First-principles data

According to HSE06 + SOC, the aluminum arsenide–In0.375Al0.4375Ga0.1875P heterointerface, (001) orientation, at the in-plane lattice constant of GaAs has a valence band discontinuity ΔE_v (positive if higher in the first layer) of 0.139 eV, a calculated band gap of the first layer of 1.971 eV and a calculated band gap of the second layer of 2.107 eV. At the r²SCAN level, Sc3RhO6 (#148) shows an energy above the ground-state hull of 5 meV per atom, a crystal binding energy relative to isolated atoms of 6.57 eV atom⁻¹ and a ρ of 4.77 g/cm3. At the r²SCAN level, Ba2LaIr (R3m) shows a ρλ along the worst axis of 55.1 ×10⁻¹⁶ Ω m² and a degree of transport spin polarisation of 17 %. According to r2SCAN with HSE06 band edges, the Ca_Na defect in trisodium arsenide (Na3As) (#194) (4f position, fractional coordinates 1/3, 2/3, 0.58, growth conditions that best promote this defect) (remark: further charges may be stable) has a formation energy ΔE_f with the Fermi level at the center of the bandgap of -0.37 eV. At the r2SCAN+U level, MgMo2O4 (#227) (at 300 kelvin) shows a third-order anharmonic force in classically sampled thermal configurations as a percent of the harmonic force of 17, a four-phonon scattering as a percentage of all scattering of heat-carrying phonons of 20 and a tunnelling contribution as a percentage of thermal conductivity of 2. At the HSE06 + SOC level, SrSn2As2 (#166) shows an intrinsic carrier concentration at 300 K of 2.8e+18 per cm³, an intrinsic carrier concentration at 600 K of 1.7e+19 per cm³ and an intrinsic carrier concentration at 900 K of 4.2e+19 per cm³. According to r²SCAN, Ra2PtThO6 (#225) has an electron effective mass of 0.75 mₑ. According to HSE06, Cs7NbIn3As5 (P-1) has a calculated VBM–CBM gap of 1.66 eV. At the r2SCAN+rVV10 level, RbLiUSe3 (Cmcm) shows an energy above the ground-state hull of 0.0 meV per atom, a crystal binding energy relative to isolated atoms of 4.33 eV atom⁻¹, a ρ of 5.56 g/cm3 and a ΔE_f with SOC of -1.572 eV atom⁻¹. At the HSE06 level, Ga3AlPBi3 (#25) (remark: doubtful: it includes the strain energy of another functional's geometry) shows an E_form of -0.12 eV atom⁻¹. At the r2SCAN with HSE06 band edges level, crystalline Au3Ti on amorphous Al2O3 (remark: a learned potential made the glass; doubtful) shows a hole Schottky barrier of 3.973 eV. At the HSE06 level, Cs3CaGe2Cl9 (#164) shows a calculated VBM–CBM gap of 3.31 eV.